Calculated properties

rhombohedral Ba5C2F2 (R-3m, no. 166) by r2SCAN → total magnetic moment 0.00 μB per formula unit
triclinic WTe7O24 (P-1, no. 2) by r2SCAN → total magnetic moment 0.00 μB per formula unit
hexagonal Lu3Y2Ge3 (P63/mcm, no. 193) by r2SCAN → total magnetic moment 0.00 μB per formula unit
monoclinic Bi7Ni3GaSiO24 (P2/c, no. 13) by r2SCAN+U (remark: the magnetic order is undecided) → total magnetic moment 0.00 μB per formula unit
trigonal CaY4Ge3 (P-31m, no. 162) by r2SCAN → total magnetic moment 0.00 μB per formula unit
monoclinic Cd3MnZn2O6 (Cm, no. 8) by TPSS (remark: another spin order may be lower) → total magnetic moment 4.82 μB per formula unit
ThAg2Cd (Fm-3m) by r2SCAN → total magnetic moment 0.00 μB per formula unit
orthorhombic TeO2 (tellurium(IV) oxide) (P212121, no. 19) by r2SCAN+D4 → total magnetic moment 0.00 μB per formula unit
monoclinic MnFe3B4 (C2/m, no. 12) by HSE06 (remark: another spin order may be lower) → total magnetic moment 9.72 μB per formula unit
orthorhombic Ba2RhPt2 (Cmce, no. 64) by r2SCAN (remark: the magnetic order is undecided) → total magnetic moment 0.4 μB per formula unit
dittmarite-type KMnPO4·H2O by r2SCAN+U → total magnetic moment 0.00 μB per formula unit
Th2SnN2Br (P4/nmm) by r2SCAN → total magnetic moment 0.00 μB per formula unit
tetragonal Co4NiAu (P4/mmm, no. 123) by r2SCAN (remark: another spin order may be lower) → total magnetic moment 8.34 μB per formula unit
orthorhombic SrY2O4 (strontium yttrate) (Cmcm, no. 63) by r2SCAN → total magnetic moment 0.00 μB per formula unit
monoclinic FeP2O7 (P21, no. 4) by r2SCAN+U → total magnetic moment 0.00 μB per formula unit
Pb2CrReO6 (Fm-3m) by PBEsol (remark: doubtful; another spin order may be lower) → total magnetic moment 1.0 μB per formula unit